{"formula": "GaV2B", "sg": "P63/mmc, #194", "xc": "r2SCAN+rVV10", "D(E) averaged from about 0.2 eV below to about 0.2 eV above EF [states/eV per atom]": 0.338}
{"formula": "Ag8OF6", "sg": "R-3, #148", "xc": "r2SCAN", "shear modulus G [GPa]": 5.7, "Young modulus [GPa]": 16.7, "lateral contraction ratio ν": 0.46, "crystal density [g/cc]": 7.36, "bulk modulus under hydrostatic loading [GPa]": 77.7, "universal anisotropy index A^U": 2.3}
{"formula": "Ga4AuNi", "sg": "P4/mmm, #123", "xc": "r2SCAN", "Ni–Ga nearest-neighbor distance [Å]": 2.42, "Au–Ga nearest-neighbor distance [Å]": 2.66}
{"formula": "CSe2", "sg": "Pnma", "xc": "rVV10", "hole eff. mass (directional harmonic avg.) [m_e]": 1.029}